Mn2ZrGeO6 [R3] was studied in MACE-MPA-0 (machine-learned potential), where its unit cell volume (hexagonal axes) equals 355.4 Å³ and its number of atoms in the cell equals 30. Mg8IrPt2 [C2/m] was studied in DFT-r2SCAN, where its unit cell volume (Z = 2) equals 396.9 Å³. Within PET-MAD-S 1.6 (machine-learned potential), Ti2Nb2CN3 [I4/mmm] is found to have a unit cell volume (Z = 2) of 166.0 Å³. CsO [No. 71] was studied in DFT-r2SCAN, where its unit cell volume (8 atoms) equals 211.5 Å³. Within rev-vdW-DF2, GeBiSbTe4 [Pm] is found to have a unit cell volume of 447.0 Å³ and a number of atoms in the cell of 14. Sr6La2NiC [No. 164] was studied in DFT-r2SCAN, where its unit cell volume equals 821.6 Å³, its number of atoms in the cell equals 20 and its volume per atom equals 41.08 Å³. CoNiAl2 [No. 4] was studied in EAM (force field), where its unit cell volume equals 93.68 Å³ and its number of atoms in the cell equals 8. Within DFT-r2SCAN, rutile-type WO2 is found to have a unit cell volume of 66.60 Å³ and a number of formula units Z of 2. CuAu-ordered InGaSb2 was studied in PBEsol+D3(BJ), where its unit cell volume equals 124.2 Å³ and its number of atoms in the cell equals 4. ZrNbN2 [No. 123] was studied in DFT-PBE, where its unit cell volume equals 46.10 Å³, its number of formula units Z equals 1 and its volume per atom equals 11.52 Å³. Within DFT-r2SCAN, K2AgVS4 [Fddd] is found to have a unit cell volume (Z = 8) of 1691 Å³ and a volume per atom of 26.42 Å³. Pt2PdAu3 [No. 164] was studied in HSE12, where its unit cell volume equals 194.0 Å³ and its number of formula units Z equals 2. C4H10Cl2N10Zn [No. 15] was studied in HSE06+D3, where its unit cell volume equals 1191 Å³, its number of atoms in the cell equals 108 and its volume per atom equals 11.03 Å³. CaAg [No. 63] was studied in DFT-PBEsol, where its unit cell volume (8 atoms) equals 206.2 Å³. Within r²SCAN+rVV10, beta-KBiP2Se6 is found to have a unit cell volume of 540.4 Å³, a number of formula units Z of 2 and a volume per atom of 27.02 Å³. cubic CaZrO3 [Pm-3m] was studied in PET-MAD (a learned potential that was trained on r²SCAN), at its own relaxed structure and not DFT's, where its unit cell volume equals 69.30 Å³ and its number of atoms in the cell equals 5.